Calculated properties

* NbFeCoIr (Pmmm, No. 47): r2SCAN with spin–orbit coupling spin magnetisation 0.60 T
* Pu2SnCl8 (C2/m, No. 12): r2SCAN+rVV10 mean Bader basin volume (Pu) 19.9 Å³, mean Bader basin volume (Sn) 22.1 Å³, mean Bader basin volume (Cl) 28.5 Å³
* AlAs(001)/TiN interface: r2SCAN with HSE06 band edges (remark: this method failed a lab check: a barrier's change between two contacts on one III–V crystal; this method failed a lab check: a barrier's change between two nitrides or other such compounds on Si or Ge) electron barrier 1.12 eV, hole barrier 0.87 eV
* La3O2S (P-3m1), on the lattice of La3N2S: r2SCAN density of states within about 0.2 eV of the Fermi level 0.436 states/eV per atom, Drude plasma energy (mean over directions) 3.861 eV, Drude plasma energy (in the basal plane) 3.455 eV, Drude plasma energy (along c) 4.565 eV, resistivity times mean free path, ρλ (mean over directions) 18.51 10⁻¹⁶ Ω m², resistivity times mean free path, ρλ (in the basal plane) 21.54 10⁻¹⁶ Ω m²
* Y2CuAu (Fm-3m, No. 225): HSE06 density of states within about 0.2 eV of the Fermi level 0.430 states/eV per atom, mean Fermi velocity 5.605 10⁵ m/s
* antifluorite Li2O: r2SCAN Frohlich mass (hole) 2.5 m_e, Frohlich mass (electron) 0.53 m_e
* amorphous zinc germanium oxide (Ge/(Zn+Ge) = 0.26): r2SCAN+rVV10 (remark: a learned potential made the glass) density 5.169 g/cm³, Young's modulus 84.890 GPa, mean coordination of the cations 4.232, mean bond length 1.932 Å, formation energy -1.634 eV/atom
* CsYSn4S10 (Cm, No. 8): r2SCAN+rVV10 shear modulus 11 GPa, Young's modulus 28 GPa
* W2MoTe6 (P-6m2): r2SCAN+rVV10 and r2SCAN strongest Raman line 182 cm-1, strongest Raman line percent of area 72, strongest Raman line efficiency 3600 ×10⁻⁹ per cm per sr, total Raman efficiency 4900 ×10⁻⁹ per cm per sr, mean electronic permittivity 13.84
* Ti2CoAl3 (R-3m, No. 166), at p = 4 GPa: EAM (force field) (remark: doubtful: it relaxed to a cell whose proportions differ from the given one's by over 8%) lowest optical phonon at the zone centre (negative if imaginary) -33.64 cm⁻¹
* aluminate sodalite Ca4Al6O12Te, holes: HSE06 with spin–orbit coupling (remark: The holes are so heavy that they may hop rather than move in bands, which the calculation assumes) Seebeck coefficient at 900 K (doping 1e+18 per cm³) 792 μV/K, Seebeck coefficient at 900 K (doping 1e+19 per cm³) 593 μV/K, Seebeck coefficient at 900 K (doping 1e+20 per cm³) 394 μV/K, Seebeck coefficient at 900 K (doping 1e+21 per cm³) 188 μV/K
* orthorhombic Sr2Si: HSE06 computed least direct gap 0.82 eV, computed band gap with spin-orbit coupling 0.82 eV
* Ti4Ta2C3As3 (C2/c, No. 15): r2SCAN resistivity times mean free path along worst axis 32.0 ×10⁻¹⁶ Ω m²
* CaNi2Sb (R-3m, No. 166): r2SCAN permittivity at 633 nm (ε1) 0.61, permittivity at 633 nm (ε2) 10
* Ba4ScWReO12 (R3m, No. 160): r2SCAN mean electron effective mass 2.40 electron masses
* α-BeSO4: PBEsol lowest optical phonon at the zone centre (negative if imaginary) 170.5 cm⁻¹, mean lattice thermal conductivity at 300 K 14.52 W/(m K), lattice thermal conductivity across the c axis at 300 K 15.43 W/(m K), lattice thermal conductivity along the c axis at 300 K 12.69 W/(m K), mean lattice thermal conductivity at 300 K with a single isotope of each element 14.55 W/(m K)